Simulation summary

Task: estimate the r2SCAN result for Cs2TlF6 in Fm-3m, #225.
Answer: ⟨q_Bader⟩(Cs) 0.94 e, ⟨q_Bader⟩(Tl) 1.97 e and ⟨q_Bader⟩(F) -0.64 e

Q: What does r2SCAN give for Ni5CuAl4 in P4/mmm?
A: The ⟨q_Bader⟩(Ni) is -1.51 e, the ⟨q_Bader⟩(Cu) is -0.06 e and the ⟨q_Bader⟩(Al) is 1.90 e.

Task: estimate the r2SCAN result for Sc2Rh5InSi2 in P4/mbm, #127.
Answer: ⟨q_Bader⟩(Sc) 1.69 e, ⟨q_Bader⟩(Rh) -1.06 e, ⟨q_Bader⟩(In) 0.48 e and ⟨q_Bader⟩(Si) 0.71 e

Q: What does r2SCAN+rVV10 give for Hf2Zr3P2Te4 in R-3m, #166?
A: The ⟨q_Bader⟩(Hf) is 1.74 e, the ⟨q_Bader⟩(Zr) is 1.51 e, the ⟨q_Bader⟩(P) is -1.92 e and the ⟨q_Bader⟩(Te) is -1.04 e.